Calculated properties

BrPaSe2 (P2_1/m, monoclinic) was studied in optB86b-vdW, where its crystal density equals 7.08 g cm⁻³ and its energy relative to competing phases equals -14 meV per atom. Within r2SCAN, Ge5K4Pt3 (R3, rhombohedral) (spin-restricted) is found to have a mean atomic volume of 25.9 Å³/atom. PrAsTe (Pnma) was studied in r2SCAN, where its crystal density equals 6.80 g cm⁻³ and its energy relative to competing phases equals -60 meV per atom. 1:2 ordered perovskite Ba3CaNb2O9 was studied in r2SCAN, where its E_form equals -3.25 eV per atom. Within r2SCAN, BaCoF6 (R-3m) is found to have a mean atomic volume of 13.5 Å³/atom. O2SbTl (C2/c, monoclinic) was studied in r2SCAN+rVV10, where its E_form equals -1.21 eV per atom. rocksalt CZr (110) (Fm-3m, cubic) (6.7-Å-thick slab) was studied in optB86b-vdW, where its calculated energy gap equals 0.00 eV. Br4HgLu2O2 (C2/m, monoclinic) was studied in an optimally tuned hybrid (PBE-based, with a spin-orbit correction), where its calculated energy difference ΔE_g between the smallest direct and fundamental band gaps using the optimally tuned (OT) hybrid equals 0.42 eV. A sheet of TaSe2 (P63/mmc) (2 layers) was studied in optB86b-vdW, where its cleavage energy E_cl equals 0.44 J/m². Within r2SCAN+rVV10, C2N2NiS2 (C2/m, monoclinic) is found to have a magnetic moment of 0.00 μB per atom. Within r2SCAN, Ir4Li9Mg3 (Pm-3m, cubic) is found to have a crystal density of 6.91 g cm⁻³, an atomisation energy per atom of 3.03 eV per atom and a total density of states (TDOS) at E_F of 0.36 per eV per atom. Within MACE-MPA-0 (machine-learned potential), TiNbRu2 (P4/mmm) is found to have a K_0 of 221 GPa.